Ir0.5Rh0.5O2 [P42/mnm], random alloy
functional: r²SCAN
alloy formation energy relative to the end members: -17.9 meV atom⁻¹
alloy interaction parameter: -0.215 eV per shared site
net magnetic spin moment μ_spin: 0.03 μ_B/atom
density ρ: 9.47 g/cm³
departure of the cell volume from Vegard's law (positive if larger): -0.1 %

C6H6ClCuNO3 [P-1]
functional: r2SCAN+rVV10
first-order pressure coefficient of the electronic gap: -195 meV/GPa
computed volume deformation potential of the band gap aV: 3.13 eV
computed aV (lowest direct gap): 3.14 eV
volume scaling exponent of the magnetic moment: 0.16
incompressibility K: 16.1 GPa

La2Rh3AgAs4 [P-4m2]
functional: r²SCAN
volume-normalized absorption cross section of a small nanosphere in water (400–700 nm): 17 μm²/μm³
volume-normalized absorption cross section of a small nanosphere in water (700–1350 nm): 7.8 μm²/μm³

SrYTe2 [R-3m]
functional: r2SCAN+rVV10
interband ε2 at 0.5 eV: 0.68
interband ε2 at 0.75 eV: 0.87
interband ε2 at 1 eV: 7.7
interband ε2 at 1.25 eV: 2.8
interband ε2 at 1.5 eV: 1.9
interband ε2 at 2 eV: 1.5